Formula; Space group; Method; Total magnetic moment [μB per formula unit]
Cs3V2Cl9; P63/mmc; r2SCAN+U+rVV10; 0.00